Calculated properties

At the r2SCAN+U level, Sr2CuPtO6 [I4/m] shows a calculated band gap with SOC of 0.00 eV.

At the r2SCAN level, FrPdH2 [Cmcm] shows a calculated band gap with SOC of 0.00 eV.

At the HSE06 level, a chemically disordered alloy of InAsSb (Sb fraction 0.378) [F-43m] shows a calculated band gap with SOC of 0.09 eV and a calculated bandgap bowing coefficient b of 0.67 eV.

According to r2SCAN, Pd8Ga2Bi [C2/m] has a calculated band gap with SOC of 0.00 eV.

At the HSE06 level, a random alloy of Ba0.625Sr0.375Cu2O2 [I41/amd] shows a calculated band gap with SOC of 2.75 eV.

According to r2SCAN, Pt6AgSb [Fm-3m] has a calculated band gap with SOC of 0.00 eV.

At the r2SCAN level, Zr3PtP [Cmcm] shows a calculated band gap with SOC of 0.00 eV.

According to r2SCAN, Zr5Si2Te [I4/mcm] has a calculated band gap with SOC of 0.00 eV.